First-principles data

According to r²SCAN, cubic DyPtSb in #216 has a distance to the next valence band of 0.00 eV.
According to r²SCAN, orthorhombic NaMgAsO₄ in #62 has a distance to the next valence band of 0.00 eV.
According to r2SCAN+rVV10, rhombohedral C₈H₁₂FeK₂N₁₂ in #148 has a distance to the next valence band of 0.00 eV.
According to r2SCAN+rVV10, CsNaPdAs2 in Cmcm has a distance to the next valence band of 0.69 eV.
At the r2SCAN+rVV10 level, RhSe6Cl3 in R-3c shows a distance to the next valence band of 0.00 eV.
At the r2SCAN+rVV10 level, triclinic C₄H₇N₇O₄ in #2 shows a distance to the next valence band of 0.00 eV.
At the r2SCAN+rVV10 level, monoclinic Tl₃LaNd₂Te₆ in #12 shows a distance to the next valence band of 0.87 eV.
At the r2SCAN+rVV10 level, RbTl2LaCl6 in R3 shows a distance to the next valence band of 0.18 eV.
According to r2SCAN+rVV10, tetragonal ordered Na₀.₅Li₀.₅Br in #122 has a distance to the next valence band of 0.02 eV.
At the r2SCAN+rVV10 level, triclinic C₁₈H₁₀Cl₄N₂ in #2 shows a distance to the next valence band of 0.00 eV.
At the r2SCAN+rVV10 level, triclinic C₁₂H₁₀Br₂N₂Zn in #2 shows a distance to the next valence band of 0.01 eV.
According to r²SCAN, Ga(SH)S in Pna21 has a distance to the next valence band of 0.02 eV.